DFT results

compound & space group & functional & result \\
\hline
Ti$_{6}$Cr$_{7}$ & R$\bar{3}$m, rhombohedral & GGA-PBEsol & cell volume V (hexagonal axes) 527.7 Å³; number of formula units Z 3 \\
Ta$_{5}$W$_{2}$ & C2/m, monoclinic & vdW-DF3-opt2 & cell volume V (Z = 2) 240.5 Å³ \\
GeGaInSe4 & I-4m2 & MACE-MPA-0 (machine-learned potential) & cell volume V 346.0 Å³; number of formula units Z 2 \\
Cs$_{3}$TaO$_{4}$ & P2$_{1}$3, cubic & r2SCAN+rVV10 & cell volume V 777.3 Å³; number of atoms in the cell 32; volume per atom 24.29 Å³ \\
AlBSb$_{2}$ & P$\bar{4}$m2, tetragonal & GGA-PBEsol & cell volume V (Z = 1) 93.34 Å³; volume per atom 23.34 Å³ \\
Hg2Pb5S4Se3 & R3m & HSE & cell volume V (hexagonal axes) 1106 Å³; number of atoms in the cell 42 \\
anatase (titanium dioxide) & - & BEEF-vdW & cell volume V (Z = 4) 141.1 Å³ \\
Al$_{2}$InP$_{3}$ & P3m1, trigonal & PBEsol+D3 & cell volume V (Z = 1) 131.3 Å³ \\
klockmannite CuSe & P63/mmc & DFT-LDA & cell volume V (Z = 6) 226.0 Å³ \\
tetragonal BaO$_{4}$PtRb$_{2}$ & I$\bar{4}$m2 & OFR2 & cell volume V 291.3 Å³; number of formula units Z 2 \\
hexagonal AgCuK$_{2}$Te$_{2}$ & P$\bar{6}$m2 & mBEEF & cell volume V (6 atoms) 185.2 Å³ \\
CoAl$_{2}$ & P$\bar{6}$2m, hexagonal & r²SCAN & cell volume V 114.8 Å³; number of formula units Z 3 \\